DFT results

## monoclinic ErTbTl2Se4 [P2/m, #10]
r²SCAN+rVV10 shifted to the HSE06 gap results
remark: 4f levels left out
theoretical E_onset − E_g: 1.25 eV
direct absorption edge (α = 10 μm⁻¹): 3.45 eV
direct absorption coefficient at 589 nm: 0.0075 per μm
ideal PCE at 0.5 μm absorber thickness (direct transitions only): 3.5 %

## rhombohedral PtNiF6 [R-3, #148]
PBEsol+U results
static ε_r: 5.0

## monoclinic Au2Pd5 [C2/c, #15]
DFT (r2SCAN) results
magnitude of the Pd spin magnetic moment with spin-orbit coupling: 0.23 μ_B
net spin moment with SOC: 1.13 μB per formula unit

## orthorhombic Al3PAs2 [Imm2, #44]
PET-OMat-S (machine-learned potential) results
softest optical mode frequency at q = 0 (negative if unstable): 94.08 1/cm
mean κ_lat (T = 300 K): 44.04 W/mK
lattice thermal conductivity (κ_xx + κ_yy + κ_zz)/3 at 300 K with one isotope per element: 44.04 W/mK